Q: What does r²SCAN give for magnesite (magnesium carbonate) (T = 300 K)?
A: The lattice thermal conductivity within one 100 nm grain (a) is 14 W/(m K), the lattice thermal conductivity within one 100 nm grain (b) is 14 W/(m K) and the lattice thermal conductivity within one 100 nm grain (c) is 13 W/(m K).

Task: estimate the r²SCAN result for palladium(II) sulfate (#15) (T = 600 K).
Answer: lattice thermal conductivity within one 100 nm grain (a) 3.3 W/(m K), lattice thermal conductivity within one 100 nm grain (b) 1.4 W/(m K) and lattice thermal conductivity within one 100 nm grain (c) 3.1 W/(m K)

Task: estimate the r²SCAN+U result for BaYCuCoO5 (#99) (T = 300 K).
Answer: lattice thermal conductivity within one 100 nm grain (a) 4.6 W/(m K), lattice thermal conductivity within one 100 nm grain (b) 4.6 W/(m K) and lattice thermal conductivity within one 100 nm grain (c) 1.6 W/(m K)

Q: What does r²SCAN give for SrSn(PO4)2 (#15) (T = 300 K)?
A: The lattice thermal conductivity within one 100 nm grain (a) is 1.6 W/(m K), the lattice thermal conductivity within one 100 nm grain (b) is 3.0 W/(m K) and the lattice thermal conductivity within one 100 nm grain (c) is 1.9 W/(m K).

Q: What does r²SCAN+rVV10 give for MgGaAlTe2Se2 (#5) (T = 300 K)?
A: The lattice thermal conductivity within one 100 nm grain (a) is 2.9 W/(m K), the lattice thermal conductivity within one 100 nm grain (b) is 3.3 W/(m K) and the lattice thermal conductivity within one 100 nm grain (c) is 2.8 W/(m K).

Task: estimate the r²SCAN result for LTB (#110) (T = 600 K).
Answer: lattice thermal conductivity within one 100 nm grain (a) 2.2 W/(m K), lattice thermal conductivity within one 100 nm grain (b) 2.2 W/(m K) and lattice thermal conductivity within one 100 nm grain (c) 1.6 W/(m K)

Q: What does r²SCAN give for Ca3AlAs3 (#62) (T = 300 K)?
A: The lattice thermal conductivity within one 100 nm grain (a) is 1.4 W/(m K), the lattice thermal conductivity within one 100 nm grain (b) is 2.9 W/(m K) and the lattice thermal conductivity within one 100 nm grain (c) is 1.2 W/(m K).

Q: What does r²SCAN+rVV10 give for CsTmS2 (#166) (T = 300 K)?
A: The lattice thermal conductivity within one 100 nm grain (a) is 3.5 W/(m K), the lattice thermal conductivity within one 100 nm grain (b) is 3.5 W/(m K) and the lattice thermal conductivity within one 100 nm grain (c) is 1.9 W/(m K).

Task: estimate the r²SCAN result for CdAu2F8 (P4/mcc) (at 300 K).
Answer: lattice thermal conductivity within one 100 nm grain (a) 1.1 W/(m K), lattice thermal conductivity within one 100 nm grain (b) 1.1 W/(m K) and lattice thermal conductivity within one 100 nm grain (c) 1.5 W/(m K)

Q: What does r²SCAN+rVV10 give for NbS4 (#15) (T = 300 K)?
A: The lattice thermal conductivity within one 100 nm grain (a) is 8.1 W/(m K), the lattice thermal conductivity within one 100 nm grain (b) is 0.75 W/(m K) and the lattice thermal conductivity within one 100 nm grain (c) is 0.95 W/(m K).

Task: estimate the r²SCAN+U result for ScCrTeO6 (#163) (T = 300 K).
Answer: lattice thermal conductivity within one 100 nm grain (a) 8.9 W/(m K), lattice thermal conductivity within one 100 nm grain (b) 8.9 W/(m K) and lattice thermal conductivity within one 100 nm grain (c) 6.4 W/(m K)

Q: What does r²SCAN+U give for Ca5MnO6 (#12) (T = 300 K)?
A: The lattice thermal conductivity within one 100 nm grain (a) is 3.4 W/(m K), the lattice thermal conductivity within one 100 nm grain (b) is 5.0 W/(m K) and the lattice thermal conductivity within one 100 nm grain (c) is 3.9 W/(m K).